Computed values

## tetragonal Rb$_{2}$VF$_{2}$Br$_{4}$ in I4/mmm, no. 139
TASK results
remark: other calculations of this phase find no net moment
total magnetic moment per formula unit: 1.00 μB

## CdMnTe2 in P4/mmm
LDA results
remark: not the ground state
total magnetic moment per formula unit: 4.74 μB

## tetragonal Li$_{3}$AuS$_{2}$ in P4$_{2}$/mcm, no. 132
r²SCAN+rVV10 results
total magnetic moment per formula unit: 0.00 μB

## rhombohedral CeUO$_{4}$ in R-3m, no. 166
r²SCAN+U results
total magnetic moment per formula unit: 0.00 μB

## Ca3CuZr2N4 in R3m
r²SCAN+rVV10 results
total magnetic moment per formula unit: 0.00 μB

## Mn3FeSe5 in P1
r²SCAN results
total magnetic moment per formula unit: 9.0 μB

## trigonal TlSn$_{2}$PTe$_{2}$ in P-3m1, no. 164
r²SCAN+rVV10 results
total magnetic moment per formula unit: 0.00 μB

## tetragonal dicobalt boride (Co$_{2}$B) in I4/mcm, no. 140
AM05 results
total magnetic moment per formula unit: 1.92 μB

## tetragonal CoPa$_{2}$O$_{6}$ in I4/mmm, no. 139
r²SCAN+U results
total magnetic moment per formula unit: 0.00 μB

## RbZn4P3 in P4/mmm
r²SCAN+rVV10 results
total magnetic moment per formula unit: 0.00 μB

## orthorhombic tin tungstate (SnWO$_{4}$) in Pnna, no. 52
r²SCAN results
total magnetic moment per formula unit: 0.00 μB

## hexagonal Nb$_{2}$CrB$_{6}$ in P6/mmm, no. 191
GGA-PBEsol results
total magnetic moment per formula unit: 1.43 μB

## layered lithium chromium oxide
HSE03 results
remark: not the ground state
total magnetic moment per formula unit: 3.0 μB

## orthorhombic Ti$_{2}$FePtN in Cmmm, no. 65
GGA-PBEsol results
remark: doubtful: it relaxed to a cell whose proportions differ from the given one's by over 8%; another spin order may be lower
total magnetic moment per formula unit: 0.88 μB

## triclinic Ni$_{2}$Mo$_{2}$Cl$_{11}$ in P-1, no. 2
r²SCAN+U+rVV10 results
total magnetic moment per formula unit: 2.00 μB

## 1T-ferrous chloride in P-3m1, no. 164
rev-vdW-DF2 results
remark: other calculations of this phase find no net moment
total magnetic moment per formula unit: 4.00 μB

## Mg2Sn2(SO4)5(SeO4) in P1
r²SCANh results
total magnetic moment per formula unit: 0.00 μB

## tetragonal MgY$_{2}$MnB in P4/mmm, no. 123
SCAN+rVV10 results
remark: another spin order may be lower
total magnetic moment per formula unit: 2.24 μB

## lead manganese tungstate in No. 12
r²SCAN results
remark: another spin order may be lower
total magnetic moment per formula unit: 5.0 μB

## hexagonal Zr$_{2}$Cu$_{3}$Be in P6$_{3}$/mmc, no. 194
r²SCAN results
remark: the magnetic order is undecided
total magnetic moment per formula unit: 1.04 μB

## Cd3ZnSe4 in I-42m
r²SCAN+rVV10 results
total magnetic moment per formula unit: 0.00 μB

## tetragonal UIr$_{2}$Si$_{2}$ in I4/mmm, no. 139
HISS results
total magnetic moment per formula unit: 0.00 μB

## LiCaAs in P63mc
r²SCAN+rVV10 results
total magnetic moment per formula unit: 0.00 μB

## tetragonal LaPdSb$_{2}$ in P4/nmm, no. 129
r²SCAN results
total magnetic moment per formula unit: 0.00 μB

## monoclinic KLiCeBr$_{5}$ in C2/c, no. 15
r²SCAN+U results
total magnetic moment per formula unit: 0.00 μB

## orthorhombic Y$_{2}$Te$_{2}$S in Fddd, no. 70
r²SCAN+rVV10 results
total magnetic moment per formula unit: 0.00 μB

## sursassite Mn$_{2}$Al$_{3}$Si$_{3}$O$_{11}$(OH)$_{3}$
LDA results
remark: in its own antiferromagnetic order
total magnetic moment per formula unit: 0.00 μB

## thallium chloroplatinate in No. 225
r²SCAN+rVV10 results
total magnetic moment per formula unit: 0.00 μB

## cubic Sc$_{6}$Rh$_{7}$Ga$_{16}$ in Fm-3m, no. 225
r²SCAN results
total magnetic moment per formula unit: 0.00 μB

## A15 Mo$_{3}$Os in Pm-3n, no. 223
OFR2 results
total magnetic moment per formula unit: 0.00 μB

## tetragonal Mn$_{2}$GeSe$_{4}$ in I-42m, no. 121
GGA-PBEsol results
remark: not the ground state
total magnetic moment per formula unit: 9.87 μB

## trigonal LaZn$_{2}$As$_{2}$ in P-3m1, no. 164
r²SCAN results
total magnetic moment per formula unit: 0.00 μB